crystal; space group; functional; remark; result
TiWN2; Pnma; DFT (r2SCAN); -; magnetic moment 0.00 μB per formula unit
YMoO3; Pnma; r2SCAN+U+rVV10; -; total spin moment 0.00 μB/formula unit
Y2CoPtO6; P21/c; r2SCAN+U; -; net moment per formula unit 3.0 μB
MnNi2Co3; C2/m; HISS; another spin order may be lower; magnetic moment 10.76 μB per formula unit
YSi3O2; P-3m1; DFT (r2SCAN); -; total magnetization per formula unit 0.00 Bohr magnetons
Y2FeAl6; Fm-3m; hybrid DFT (HSE06); "doubtful; another spin order may be lower"; magnetic moment per formula unit 2.26 μB
YZn2MoO6; Pca21; DFT (r2SCAN); the magnetic order is undecided; magnetic moment per formula unit 0.45 μB
PdSeO3; P21/m; vdW-DF3-opt2; -; total magnetization per formula unit 0.00 Bohr magnetons
Co2PdPtCu4; P4mm; WC; another spin order may be lower; net magnetic moment 3.86 μB per formula unit
YSc4; I4/mmm; DFT (r2SCAN); -; net magnetic moment 1.02 μB per formula unit
CsCaAl5Ge3; P4mm; DFT (PBE); -; total magnetic moment 0.00 μB/formula unit
BiNi2ScO6; R3; hybrid DFT (HSE06); -; total spin moment 0.00 μB per formula unit
La4PaNb10Al20; I4/m; DFT (r2SCAN); -; magnetic moment per formula unit 0.00 μB
cubic Cs2KMnF6; -; optB86b-vdW; -; magnetic moment 4.0 μB/formula unit
Sr8Fe2Sb2S7; C2/m; r2SCAN+rVV10; -; magnetic moment 0.00 μB per formula unit
LaThN2; R-3m; DFT (r2SCAN); -; magnetic moment 0.00 μB per formula unit
Co2ZnSn; Fm-3m; DFT (r2SCAN); -; total spin moment 0.00 μB/formula unit
K2RuS2; Immm; r2SCAN+rVV10; -; magnetic moment 0.00 μB per formula unit
LaZrGa; P4/nmm; DFT (r2SCAN); -; magnetic moment 0.00 μB/formula unit
CuTaO3; C2/m; r2SCANh; -; net magnetisation 0.00 μB per formula unit
Ni3TeO6; C2; r2SCAN+U; -; total magnetic moment 0.00 μB/formula unit
FeTaSe4; P-6m2; rev-vdW-DF2; another spin order may be lower; total spin moment 1.45 μB per formula unit
Ir4Co6AgRh; Fmm2; DFT (r2SCAN); another spin order may be lower; net magnetic moment 12.48 μB/formula unit
Fe5Ni7; Cmmm; DFT (PBEsol); another spin order may be lower; total magnetic moment 16.81 μB per formula unit